Calculated properties

SnZnSi2O6 [C2/c] by PET-OMAD-S (machine-learned potential) → volume of the unit cell 534.6 Å³, number of formula units Z 4
CaIrO₃ [#140] by SevenNet-l3i5 (machine-learned potential) → volume of the unit cell (Z = 4) 238.5 Å³, volume per atom 11.93 Å³
PbRe2O8 [P-3m1] by r²SCANh → volume of the unit cell 191.3 Å³, number of atoms in the cell 11
PbFe₂HfO₆ [#155] by PET-OMat-S (machine-learned potential) → volume of the unit cell (hexagonal axes) 361.2 Å³, number of atoms in the cell 30
Ba₃Ga₄Ge₂ [#12] by SevenNet-l3i5 (machine-learned potential) → volume of the unit cell 522.1 Å³, number of atoms in the cell 18
ordered Sn₀.₂₅Si₀.₂₅Ge₀.₅ [#115] by DFT-PBE → volume of the unit cell 102.6 Å³, number of atoms in the cell 4, volume per atom 25.66 Å³
HfTa₂CAs [#63] by DFT (r2SCAN) → volume of the unit cell 301.4 Å³, number of atoms in the cell 20
YScIn₂N₄ [#99] by DFT-PBEsol → volume of the unit cell (8 atoms) 101.4 Å³, volume per atom 12.68 Å³
BaZnAs₂O₅ [#154] by DFT (r2SCAN) → volume of the unit cell (27 atoms) 423.1 Å³
NiAg₂Ir₄ [#8] by hybrid DFT (HSE06) → volume of the unit cell (14 atoms) 199.9 Å³
rutile-type ZrO₂ by DFT-PBEsol → volume of the unit cell (6 atoms) 76.27 Å³
ScCu₅S [#123] by hybrid DFT (HSE06) → volume of the unit cell 104.1 Å³, number of formula units Z 1
K2Sb2Te3 [R-3m] by rev-vdW-DF2 → volume of the unit cell (hexagonal axes) 865.4 Å³, number of formula units Z 3, volume per atom 41.21 Å³
CaIn4Sb2 [C2/m] by DFT-PBEsol → volume of the unit cell (14 atoms) 367.2 Å³
1T-NbSe₂ by PBE+D3(BJ) → volume of the unit cell (Z = 1) 62.22 Å³
InAlSn₄P₂ [#187] by SevenNet-0 (machine-learned potential) → volume of the unit cell 200.8 Å³, number of formula units Z 1
rhombohedral EuOF by DFT-PBEsol → volume of the unit cell (hexagonal axes, 18 atoms) 248.7 Å³
Sr₃Zn₂In₂ [#12] by DFT (r2SCAN) → volume of the unit cell (Z = 2) 434.8 Å³, volume per atom 31.06 Å³
Cs₂CaF₄ [#139] by DFT (r2SCAN) → volume of the unit cell (14 atoms) 299.5 Å³
Pt₃Au [#221] by LAK → volume of the unit cell (Z = 1) 67.01 Å³
ZrSe₂ [#137] by SevenNet-0 (machine-learned potential) → volume of the unit cell 143.2 Å³, number of atoms in the cell 6
WP [#109] by MACE-MPA-0 (machine-learned potential) → volume of the unit cell 113.9 Å³, number of formula units Z 4
BeZnS₂ [#122] by DFT-PBEsol → volume of the unit cell 264.7 Å³, number of atoms in the cell 16
NbC [#216] by DFT (LDA) → volume of the unit cell (8 atoms) 109.5 Å³